Simulation summary

r2SCAN with spin–orbit coupling run on CdLi2GeBr6 in R3, #146 finished: valence spin splitting = 53 meV, valence spin splitting coefficient α = 0.22 eV Å, conduction spin splitting = 0.00 meV, conduction spin splitting coefficient α = 0.06 eV Å
r2SCAN with spin–orbit coupling run on Tl(BF4)F in P-1 finished: valence spin splitting = 0.00 meV, valence spin splitting coefficient α = 0.00 eV Å, conduction spin splitting = 0.00 meV, conduction spin splitting coefficient α = 0.00 eV Å
r2SCAN with spin–orbit coupling run on Al10Ge2O19 in Cmc21, #36 finished: valence spin splitting = 5 meV, conduction spin splitting = 0.00 meV
r2SCAN with spin–orbit coupling run on C11H9NO4 in P21, #4 finished: valence spin splitting = 1 meV, conduction spin splitting = 0.00 meV
r2SCAN with spin–orbit coupling run on FrK2Cu3P2 in R-3m finished: valence spin splitting = 0.00 meV, valence spin splitting coefficient α = 0.00 eV Å, conduction spin splitting = 0.00 meV, conduction spin splitting coefficient α = 0.00 eV Å
r2SCAN with spin–orbit coupling run on CdGa2Br2Cl6 in P-3 finished: valence spin splitting = 0.00 meV, valence spin splitting coefficient α = 0.00 eV Å, conduction spin splitting = 0.00 meV, conduction spin splitting coefficient α = 0.00 eV Å
r2SCAN with spin–orbit coupling run on gallium oxide (Ga2O3) in P63/mmc, #194 finished: valence spin splitting = 0.00 meV, valence spin splitting coefficient α = 0.00 eV Å, conduction spin splitting = 0.00 meV, conduction spin splitting coefficient α = 0.00 eV Å
r2SCAN with spin–orbit coupling run on potassium sodium mercury phosphide K2Na2HgP2 in R-3m, #166 finished: valence spin splitting = 0.00 meV, valence spin splitting coefficient α = 0.00 eV Å, conduction spin splitting = 0.00 meV, conduction spin splitting coefficient α = 0.00 eV Å
r2SCAN with spin–orbit coupling run on Ga3O3N in Pm, #6 finished: valence spin splitting = 0.00 meV, conduction spin splitting = 0.00 meV
r2SCAN with spin–orbit coupling run on rubidium potassium lead fluoride Rb2KPb2F7 in C2/m, #12 finished: valence spin splitting = 0.00 meV, valence spin splitting coefficient α = 0.00 eV Å, conduction spin splitting = 0.00 meV, conduction spin splitting coefficient α = 0.00 eV Å
r2SCAN with spin–orbit coupling run on C6H15Cl3N3P3 in P-1, #2 finished: valence spin splitting = 0.00 meV, valence spin splitting coefficient α = 0.00 eV Å, conduction spin splitting = 0.00 meV, conduction spin splitting coefficient α = 0.00 eV Å
r2SCAN with spin–orbit coupling run on zinc pyrophosphate (Zn2P2O7) in C2, #5 finished: valence spin splitting = 0.00 meV, conduction spin splitting = 0.00 meV
r2SCAN with spin–orbit coupling run on C15H16N2O3 in P-1, #2 finished: valence spin splitting = 0.00 meV, valence spin splitting coefficient α = 0.00 eV Å, conduction spin splitting = 0.00 meV, conduction spin splitting coefficient α = 0.00 eV Å
r2SCAN with spin–orbit coupling run on SrPdP2O8 in C2/c, #15 finished: valence spin splitting = 0.00 meV, valence spin splitting coefficient α = 0.00 eV Å, conduction spin splitting = 0.00 meV, conduction spin splitting coefficient α = 0.00 eV Å
r2SCAN with spin–orbit coupling run on Sr4CaF10 in I4/m finished: valence spin splitting = 0.00 meV, valence spin splitting coefficient α = 0.00 eV Å, conduction spin splitting = 0.00 meV, conduction spin splitting coefficient α = 0.00 eV Å
r2SCAN with spin–orbit coupling run on K2H2S in I4/mmm, #139 finished: valence spin splitting = 0.00 meV, valence spin splitting coefficient α = 0.00 eV Å, conduction spin splitting = 0.00 meV, conduction spin splitting coefficient α = 0.00 eV Å